Computed values

## CdSnO3 in No. 155
SevenNet-l3i5 (machine-learned potential) results
conventional cell volume (hexagonal axes, 30 atoms): 405.9 Å³
volume per atom: 13.53 Å³

## MgPt2In3 in No. 160
WC results
unit cell volume (hexagonal axes): 386.1 Å³
number of atoms in the cell: 18

## LiCN in Pnma
r2SCAN results
cell volume (12 atoms): 210.1 Å³

## ZrTaCu2 in No. 99
PET-OMat-S (machine-learned potential) results
unit cell volume: 194.4 Å³
number of atoms in the cell: 12

## Ca2MgAg3 in No. 11
r2SCAN results
unit cell volume (12 atoms): 285.0 Å³

## CaLaCu2As2 in P-3m1
PBEsol results
volume of the conventional unit cell: 120.3 Å³
number of atoms in the cell: 6

## MgCdCuInSe4 in Cm
optB88-vdW results
unit cell volume (16 atoms): 434.5 Å³

## RbMg6(BF4)F12 in No. 2
r2SCAN results
cell volume V (48 atoms): 563.0 Å³
volume per atom: 11.73 Å³

## Ba2SrSc in No. 99
PBEsol results
volume of the conventional unit cell (Z = 1): 179.8 Å³

## Ta2Ni4Al3Ge3 in No. 139
r2SCAN results
unit cell volume: 321.2 Å³
number of formula units Z: 2
volume per atom: 13.38 Å³

## MgHg2Zn2Te5 in No. 22
PET-OMat-S (machine-learned potential) results
conventional cell volume (40 atoms): 1336 Å³

## CuB4O7 in Cmcm
r2SCAN results
cell volume V: 357.1 Å³
number of atoms in the cell: 48

## Cd2Hg3STe4 in No. 8
r2SCAN results
unit cell volume: 665.7 Å³
number of formula units Z: 2

## Fr2Sb2As in Fmmm
HSE06 results
volume of the conventional unit cell (Z = 8): 1985 Å³
volume per atom: 49.63 Å³

## cubic perovskite RbVF3
PET-OMat-S (machine-learned potential) results
unit cell volume: 77.89 Å³
number of atoms in the cell: 5

## SrMn2As2 in I4/mmm
r2SCAN results
unit cell volume: 218.2 Å³
number of formula units Z: 2

## Ni2InSb in No. 71
PBE results
cell volume V: 132.0 Å³
number of formula units Z: 2
volume per atom: 16.51 Å³

## Nb3Cu2 in No. 139
r2SCAN results
conventional cell volume (10 atoms): 156.5 Å³

## Ba3ScAl2O9 in No. 164
PBEsol results
unit cell volume: 189.4 Å³
number of atoms in the cell: 15
volume per atom: 12.63 Å³

## Cu2SiSe3 in Cc
r2SCAN+rVV10 results
cell volume (24 atoms): 489.6 Å³
volume per atom: 20.40 Å³

## zinc-blende GaSb in F-43m
r2SCAN results
conventional cell volume (8 atoms): 230.5 Å³

## IrGe in No. 62
PBEsol results
volume of the unit cell: 123.7 Å³
number of formula units Z: 4
volume per atom: 15.47 Å³

## Mn2Rh4GaGe in No. 166
r2SCAN results
cell volume V (hexagonal axes): 327.8 Å³
number of formula units Z: 3
volume per atom: 13.66 Å³

## ZrAs2S6 in No. 84
PBE results
cell volume (Z = 2): 525.2 Å³